chalcopyrite zinc germanium diphosphide was studied in DFT (PBE), where its unit-cell volume equals 328.0 Å³ and its number of atoms in the cell equals 16. AgAuIn2S4 (I-4) was studied in revPBE0, where its cell volume (Z = 2) equals 398.8 Å³. BaRh3Ge2 (Imma) was studied in r2SCAN meta-GGA, where its unit-cell volume (24 atoms) equals 436.6 Å³. Within PET-OMat-S (machine-learned potential), FeCo4Ge3 (P4/mmm) is found to have a unit cell volume of 98.13 Å³ and a number of formula units Z of 1. Within OFR2, VZnGa (P63/mmc) is found to have a unit cell volume (Z = 2) of 83.15 Å³. Hg3CdS2Se2 (Cmm2) was studied in Stillinger-Weber (force field), where its conventional cell volume equals 423.9 Å³, its number of formula units Z equals 2 and its volume per atom equals 26.49 Å³. Pd5PtGe3 (Amm2) was studied in HISS, where its unit-cell volume (18 atoms) equals 267.4 Å³. Tl2MnGeTe4 (I-42m) was studied in DFT (PBEsol), where its volume of the unit cell (16 atoms) equals 465.1 Å³ and its volume per atom equals 29.07 Å³. Na3Sc(BO3)2 (P21/c) was studied in r2SCAN meta-GGA, where its cell volume equals 264.0 Å³ and its number of atoms in the cell equals 24. LuAlF6 (Fm-3m) was studied in r2SCAN meta-GGA, where its conventional cell volume equals 489.3 Å³, its number of atoms in the cell equals 32 and its volume per atom equals 15.29 Å³. NaAlTe2 (I4/mcm) was studied in r2SCAN+rVV10, where its unit cell volume (Z = 4) equals 458.7 Å³. Ge6SSe4Te (P3m1) was studied in DFT (PBEsol), where its unit cell volume equals 266.5 Å³ and its number of atoms in the cell equals 12. Within r2SCAN meta-GGA, MgCdSe2 (P-4m2) is found to have a volume of the conventional unit cell of 110.0 Å³, a number of formula units Z of 1 and a volume per atom of 27.49 Å³. Li3Sb (Fm-3m) was studied in DFT (PBEsol), where its unit cell volume (Z = 4) equals 275.7 Å³. La2Zn2CdGa2 (C2/m) was studied in DFT (PBEsol), where its unit cell volume (14 atoms) equals 303.0 Å³. MgGePAs (R3m) was studied in r2SCAN+SOC, where its volume of the unit cell (hexagonal axes) equals 286.9 Å³ and its number of atoms in the cell equals 12.